Formula  Symmetry  Method  Result
bcc Au  -  DFT (PBEsol)  cell volume (2 atoms) 34.00 Å³
CdAg2SnTe4  I-42m  DFT (PBEsol)  unit cell volume 525.1 Å³; number of atoms in the cell 16
rhombohedral Ba<sub>4</sub>Bi<sub>3</sub>SiO<sub>12</sub>  R-3  r2SCAN meta-GGA  unit cell volume (hexagonal axes, Z = 3) 897.0 Å³
monoclinic AgCo<sub>4</sub>Ni<sub>3</sub>  C2/m  r2SCAN meta-GGA  cell volume V 184.4 Å³; number of formula units Z 2; volume per atom 11.53 Å³